DFT results

compound	symmetry	case	method	remark	result
La5Au3	P63/mcm	-	r2SCAN	-	formation energy from the elements -0.66 eV atom⁻¹
Sm2MnCo3Si4	P-4m2	-	r2SCAN	-	volume per atom 15.4 Å^3/atom
Ti2RuPt5	Pbam	-	r2SCAN	metallic, and in good metals electrons carry most of the heat	K/μ 1.90; longitudinal sound velocity 5.22 km/s; shear sound velocity 2.90 km/s; Debye-averaged speed of sound 3.23 km/s; Θ_D 391 K; theoretical minimum κ_L 1.0 W/mK
copper germanium sulphide (Cu2GeS3)	Imm2	ε_[001] = +1.2%, uniaxial	r2SCAN	-	lowest q = 0 optical phonon frequency ν_opt (minus sign if imaginary) 68.93 cm^-1
YbCoC2	Amm2	-	r2SCAN	-	bare Drude plasma energy 1.70 eV; smallest eigenvalue of the unscreened plasma frequency tensor 1.37 eV; lowest plasmon excitation energy 14.77 eV; absorptance averaged over the solar spectrum in the opaque limit 55 %; luminous transmittance of a 10 nm thick film 34 %; width of the photon-energy range with hyperbolic dispersion 0.00 eV
NaTlGaI3	P21/m	-	r2SCAN+rVV10	-	V_zz(Ga) 3.90 ×10²¹ V/m²; η_Q(Ga) 0.44; size of the Ga NMR quadrupolar coupling C_Q 16.1 MHz; max. NQR freq. (Ga) 8.32 MHz
AlAs0.875P0.125/In0.6875Ga0.3125P on AlAs0.875P0.125(001)	-	-	HSE06 + SOC	-	conduction-band offset (second layer minus the first layer) -0.109 eV; valence-band offset (first layer minus the second layer) -0.207 eV; computed bandgap of the first layer 1.990 eV; computed bandgap of the second layer 1.675 eV
Ag3Bi3MnSe8	R-3m	at 300 kelvin	r2SCAN+rVV10	-	phonon frequency below which 50% of the heat is carried for a grain size of 100 nm 40 cm^-1; phonon frequency below which 90% of the heat is carried for a grain size of 100 nm 117 cm^-1